At the DFT-PBEsol level, CaPdGa2Si (Imm2) shows a conventional cell volume (Z = 2) of 178.6 Å³ and a volume per atom of 17.86 Å³.